First-principles data

At the DFT (r2SCAN) level, orthorhombic Y6SbS4 (Cmcm, No. 63) shows a ΔE_f of -1.91 eV/atom. According to r2SCAN+rVV10, the (100) surface plane of cubic Zn3CdTe4 (P-43m, No. 215) (top layer a half-occupied layer of Zn, then 2 Te, from the bulk band edges) has a surface electron affinity χ of 3.67 eV. According to linear response in r2SCAN, Ti4NbC4 (I4/m) has an electron-phonon coupling parameter λ_el-ph of 0.47. According to DFT (r2SCAN), orthorhombic BiNiTe (Pmn2_1, No. 31) has a density of states within about 0.2 eV of the Fermi energy of 0.587 states/eV per atom. At the r2SCAN+rVV10 with HSE06 band edges level, lanthanum at the mercury position (La_{Hg}) in monoclinic HgCu2SiTe3Se (Cm, No. 8) shows a (+/0) level relative to the valence band maximum of 0.70 eV and a (+/0) level's depth below the conduction band minimum of 0.01 eV. At the r2SCAN+rVV10 level, an In (101) coating on Li3PO4 (110) (remark: this method failed a lab check: a work of adhesion's change between two substrates) shows a work of separation W_sep of 0.32 J/m², an effective work of adhesion min(W_sep, 2γ_metal) of 0.32 J/m² and a contact angle θ of 112 deg. At the DFT (r2SCAN) level, rock salt lithium chloride shows a unit cell dimension a of 5.117 Å. Experimentally, it has a = 5.14 Å (rock-salt, 323 K, salt in PDMS foam, dry N2, partly dehydrated, in situ XRD). According to r2SCAN+rVV10, monoclinic PtY6Ge2Se3 (C2/m, No. 12) has a convex hull distance ΔE_hull of 74 meV per atom, a cohesive energy of 5.66 eV/atom, a theoretical density of 6.26 g/cm³ and a DFT+SOC formation energy of -1.618 eV/atom. According to r2SCAN+U, triclinic CrMnBaO6 (P1, No. 1) (remark: the magnetic order is undecided) has a maximum on-site magnetic moment of 2.63 μ_B, a saturation magnetic polarisation J_s of 0.14 T and an energy by which FM order is favored over the best competing order of -2 meV per magnetic atom. At the r2SCAN+rVV10 level, monoclinic Y3Se4 (C2/m, No. 12) shows an orbital-resolved DOS at E_F for Y 4d (eV⁻¹ per Y atom) of 0.68 and an orbital-resolved DOS at E_F for Se 4p (eV⁻¹ per Se atom) of 0.049. At the r2SCAN-L level, Hg4SiGe3 (R3m) (on the lattice of Sn4SiGe3) shows a density of states within about 0.2 eV of the Fermi energy of 0.351 states/eV per atom. According to a dielectric-dependent hybrid+SOC, the Ba0.5Sr0.5TiO3–La0.5Bi0.5GaO3 heterointerface on a (001) SrTiO3 substrate has a hole barrier from the first layer into the second layer of -0.523 eV, a calculated band gap E_g of the first layer of 3.300 eV and a calculated band gap E_g of the second layer of 4.110 eV. At the DFT (r2SCAN) level, Ti2Rh2BiSb (Pm) shows a 46 component of the elastic stiffness tensor in Voigt notation of 1.5 GPa. At the SOGGA level, rhombohedral As2S2Se (R-3m, No. 166) ((0001)-plane biaxial strain: +0.75%) shows a direction-averaged hole mass m_h (harmonic mean) of 0.581 mₑ. At the DFT (r2SCAN) level, monoclinic Sn3Ni5 (C2/c, No. 15) shows an orbital-resolved DOS at E_F for Ni 3d (eV⁻¹ per Ni atom) of 0.68, an orbital-resolved DOS at E_F for Sn 5s (eV⁻¹ per Sn atom) of 0.047 and an orbital-resolved DOS at E_F for Sn 5p (eV⁻¹ per Sn atom) of 0.34. At the r2SCAN+rVV10 level, rhombohedral VCrMn2Te6 (R3, No. 146) shows an electric field gradient (EFG) V_zz at chromium nuclei of 0.40 ×10²¹ V/m², a chromium electric field gradient (EFG) asymmetry parameter of 0.00, a size of the Cr NMR quadrupolar coupling C_Q of 1.47 MHz, a max. NQR freq. (Cr) of 0.734 MHz, an electric field gradient (EFG) V_zz at vanadium nuclei of 1.36 ×10²¹ V/m² and a vanadium electric field gradient (EFG) asymmetry parameter of 0.00.